Crystal & Space group & Case & Functional & Result \\
\hline
ordered Hf$_{0.5}$Zr$_{0.5}$O$_2$ & P-1, No. 2 & for T = 600 K & r2SCAN meta-GGA & percentage ratio of third-order to harmonic forces under classical thermal sampling 17; percent of heat-carrying phonon scattering due to four-phonon processes 6; percentage of lattice thermal conductivity from wave-like tunnelling 13 \\
RuGdO$_4$ & P-1, No. 2 & for T = 300 K & r2SCAN meta-GGA & percentage ratio of third-order to harmonic forces under classical thermal sampling 15; percent of heat-carrying phonon scattering due to four-phonon processes 8; percentage of lattice thermal conductivity from wave-like tunnelling 13 \\
SnIn$_4$Se$_8$ & R3m, No. 160 & for T = 600 K & r2SCAN+rVV10 & percentage ratio of third-order to harmonic forces under classical thermal sampling 28; percent of heat-carrying phonon scattering due to four-phonon processes 18; percentage of lattice thermal conductivity from wave-like tunnelling 23 \\
Sr2Fe2OSe2F2 & I4/mmm & at 300 K & r2SCAN meta-GGA & percentage ratio of third-order to harmonic forces under classical thermal sampling 21; percent of heat-carrying phonon scattering due to four-phonon processes 16; percentage of lattice thermal conductivity from wave-like tunnelling 5 \\
ordered Mg$_{0.5}$Zn$_{0.5}$Se & P3m1, No. 156 & for T = 300 K & r2SCAN+rVV10 & percentage ratio of third-order to harmonic forces under classical thermal sampling 22; percent of heat-carrying phonon scattering due to four-phonon processes 20; percentage of lattice thermal conductivity from wave-like tunnelling 0.00 \\
Ba2AgTaO6 & Fm-3m & at 600 K & r2SCAN meta-GGA & percentage ratio of third-order to harmonic forces under classical thermal sampling 27; percent of heat-carrying phonon scattering due to four-phonon processes 23; percentage of lattice thermal conductivity from wave-like tunnelling 19 \\
Sm$_3$BO$_3$S$_3$ & P-1, No. 2 & for T = 600 K & r2SCAN meta-GGA & percentage ratio of third-order to harmonic forces under classical thermal sampling 20; percent of heat-carrying phonon scattering due to four-phonon processes 14; percentage of lattice thermal conductivity from wave-like tunnelling 21 \\
half-Heusler PdScSb & - & for T = 300 K & r2SCAN meta-GGA & percentage ratio of third-order to harmonic forces under classical thermal sampling 16; percent of heat-carrying phonon scattering due to four-phonon processes 6; percentage of lattice thermal conductivity from wave-like tunnelling 0.00 \\
brannerite cadmium metavanadate & - & for T = 600 K & r2SCAN meta-GGA & percentage ratio of third-order to harmonic forces under classical thermal sampling 21; percent of heat-carrying phonon scattering due to four-phonon processes 18; percentage of lattice thermal conductivity from wave-like tunnelling 26 \\
LaSiBO$_5$ & P3$_1$, No. 144 & for T = 300 K & r2SCAN meta-GGA & percentage ratio of third-order to harmonic forces under classical thermal sampling 13; percent of heat-carrying phonon scattering due to four-phonon processes 6; percentage of lattice thermal conductivity from wave-like tunnelling 10 \\
In$_2$Se$_2$S & C2/m, No. 12 & for T = 300 K & r2SCAN+rVV10 & percentage ratio of third-order to harmonic forces under classical thermal sampling 20; percent of heat-carrying phonon scattering due to four-phonon processes 8; percentage of lattice thermal conductivity from wave-like tunnelling 5 \\
AlGaInSb$_3$ & Imm2, No. 44 & for T = 600 K & r2SCAN+rVV10 & percentage ratio of third-order to harmonic forces under classical thermal sampling 25; percent of heat-carrying phonon scattering due to four-phonon processes 29; percentage of lattice thermal conductivity from wave-like tunnelling 1 \\
lithium barium orthosilicate & P6$_3$cm, No. 185 & for T = 300 K & r2SCAN meta-GGA & percentage ratio of third-order to harmonic forces under classical thermal sampling 16; percent of heat-carrying phonon scattering due to four-phonon processes 12; percentage of lattice thermal conductivity from wave-like tunnelling 44 \\
TeSeF & P-1, No. 2 & for T = 300 K & r2SCAN+rVV10 & percentage ratio of third-order to harmonic forces under classical thermal sampling 20; percent of heat-carrying phonon scattering due to four-phonon processes 15; percentage of lattice thermal conductivity from wave-like tunnelling 5 \\
FeCoNiO$_4$ & Imma, No. 74 & for T = 300 K & r2SCAN+U & percentage ratio of third-order to harmonic forces under classical thermal sampling 16; percent of heat-carrying phonon scattering due to four-phonon processes 2; percentage of lattice thermal conductivity from wave-like tunnelling 1 \\
PtSi$_3$As$_2$ & P1, No. 1 & for T = 300 K & r2SCAN meta-GGA & percentage ratio of third-order to harmonic forces under classical thermal sampling 14; percent of heat-carrying phonon scattering due to four-phonon processes 3; percentage of lattice thermal conductivity from wave-like tunnelling 0.00 \\
MgRuSbO6 & P42nm & at 600 K & r2SCAN meta-GGA & percentage ratio of third-order to harmonic forces under classical thermal sampling 20; percent of heat-carrying phonon scattering due to four-phonon processes 6; percentage of lattice thermal conductivity from wave-like tunnelling 6 \\
chromium(II,III) oxide & I4$_1$/amd, No. 141 & for T = 300 K & r2SCAN+U & percentage ratio of third-order to harmonic forces under classical thermal sampling 16; percent of heat-carrying phonon scattering due to four-phonon processes 5; percentage of lattice thermal conductivity from wave-like tunnelling 3 \\
AgAlSi3O8 & P-1 & at 300 K & r2SCAN meta-GGA & percentage ratio of third-order to harmonic forces under classical thermal sampling 14 \\
Bi$_2$SmO$_4$Br & P4/mmm, No. 123 & for T = 300 K & r2SCAN meta-GGA & percentage ratio of third-order to harmonic forces under classical thermal sampling 15; percent of heat-carrying phonon scattering due to four-phonon processes 13; percentage of lattice thermal conductivity from wave-like tunnelling 3 \\
tetragonal triiron boride & I-4, No. 82 & for T = 300 K & r2SCAN meta-GGA & percentage ratio of third-order to harmonic forces under classical thermal sampling 14; percent of heat-carrying phonon scattering due to four-phonon processes 4; percentage of lattice thermal conductivity from wave-like tunnelling 3 \\
ordered Ga$_{0.25}$Al$_{0.75}$N & Pmn2$_1$, No. 31 & for T = 300 K & r2SCAN meta-GGA & percentage ratio of third-order to harmonic forces under classical thermal sampling 12; percent of heat-carrying phonon scattering due to four-phonon processes 2; percentage of lattice thermal conductivity from wave-like tunnelling 0.00 \\
Co$_2$ZnTe$_4$ & Fd-3m, No. 227 & for T = 300 K & r2SCAN meta-GGA & percentage ratio of third-order to harmonic forces under classical thermal sampling 16; percent of heat-carrying phonon scattering due to four-phonon processes 4; percentage of lattice thermal conductivity from wave-like tunnelling 1 \\
Ca4SiN4 & P21/c & at 300 K & r2SCAN meta-GGA & percentage ratio of third-order to harmonic forces under classical thermal sampling 15; percent of heat-carrying phonon scattering due to four-phonon processes 7; percentage of lattice thermal conductivity from wave-like tunnelling 16 \\
ZnInCrSe4 & Imma & at 600 K & r2SCAN meta-GGA & percentage ratio of third-order to harmonic forces under classical thermal sampling 26; percent of heat-carrying phonon scattering due to four-phonon processes 12; percentage of lattice thermal conductivity from wave-like tunnelling 10 \\
paramelaconite (Cu$_4$O$_3$) & - & for T = 600 K & r2SCAN meta-GGA & percentage ratio of third-order to harmonic forces under classical thermal sampling 29; percent of heat-carrying phonon scattering due to four-phonon processes 24; percentage of lattice thermal conductivity from wave-like tunnelling 7 \\
NbSr$_3$Ba$_3$O$_8$ & R-3m, No. 166 & for T = 300 K & r2SCAN meta-GGA & percentage ratio of third-order to harmonic forces under classical thermal sampling 22; percent of heat-carrying phonon scattering due to four-phonon processes 9; percentage of lattice thermal conductivity from wave-like tunnelling 22 \\
MgGa2Se2S2 & R-3m & at 300 K & r2SCAN+rVV10 & percentage ratio of third-order to harmonic forces under classical thermal sampling 18; percent of heat-carrying phonon scattering due to four-phonon processes 8; percentage of lattice thermal conductivity from wave-like tunnelling 1 \\
FeGeO3 clinopyroxene & C2/c & at 300 K & r2SCAN+U & percentage ratio of third-order to harmonic forces under classical thermal sampling 15; percent of heat-carrying phonon scattering due to four-phonon processes 4; percentage of lattice thermal conductivity from wave-like tunnelling 6 \\
Mg2SnO4 & Pbam & at 300 K & r2SCAN meta-GGA & percentage ratio of third-order to harmonic forces under classical thermal sampling 14; percent of heat-carrying phonon scattering due to four-phonon processes 7; percentage of lattice thermal conductivity from wave-like tunnelling 4 \\
Sr$_6$YRhB$_6$O$_{18}$ & R-3, No. 148 & for T = 600 K & r2SCAN meta-GGA & percentage ratio of third-order to harmonic forces under classical thermal sampling 19; percent of heat-carrying phonon scattering due to four-phonon processes 18; percentage of lattice thermal conductivity from wave-like tunnelling 40 \\
hafnium disulfide & Fd-3m, No. 227 & for T = 600 K & r2SCAN meta-GGA & percentage ratio of third-order to harmonic forces under classical thermal sampling 24; percent of heat-carrying phonon scattering due to four-phonon processes 10; percentage of lattice thermal conductivity from wave-like tunnelling 12 \\